Crystal; Symmetry; Theory; Remark; Result
Li3Ni2RhO6; C2; r2SCAN+U; -; "unit cell volume 210.7 Å³; number of atoms in the cell 24; volume per atom 8.780 Å³"
molybdenum rhenium palladium antimonide Mo8Re4PdSb2; I4/mmm; r2SCAN meta-GGA; -; "volume of the conventional unit cell 492.3 Å³; number of formula units Z 2"
bcc tantalum; -; PW91; -; unit cell volume (2 atoms) 36.52 Å³
Pb2S2SnTe; Imm2; GGA-PBEsol; -; "unit-cell volume 331.8 Å³; number of formula units Z 2"
lanthanum tritelluride (LaTe3); Cmcm; PBE+D3(BJ); -; "volume of the unit cell (Z = 4) 498.1 Å³; volume per atom 31.13 Å³"
calcium cobalt oxide Ca3Co2O6; C2/m; r2SCAN meta-GGA; -; "unit cell volume 268.4 Å³; number of formula units Z 2; volume per atom 12.20 Å³"
ordered CaS0.5Te0.5; R3m; r2SCAN meta-GGA; -; "volume of the conventional unit cell (hexagonal axes) 446.4 Å³; number of atoms in the cell 12"
CuBiSF2; Cmcm; HSE06 hybrid DFT; -; cell volume V (20 atoms) 369.2 Å³
Ba2Cu2Sc2Se5Te; Amm2; GGA-PBEsol; -; "conventional cell volume 582.4 Å³; number of formula units Z 2; volume per atom 24.27 Å³"
CaSc2ZrO6; R32; SevenNet-l3i5 (machine-learned potential); -; "unit-cell volume (hexagonal axes) 377.5 Å³; number of formula units Z 3"
intermetallic NbV6Mo2; C2/m; r2SCAN+D3(BJ)-ATM+SOC; -; cell volume (Z = 2) 255.4 Å³
intermetallic MoAu5; Amm2; HSE06 hybrid DFT; doubtful; "cell volume (12 atoms) 206.9 Å³; volume per atom 17.24 Å³"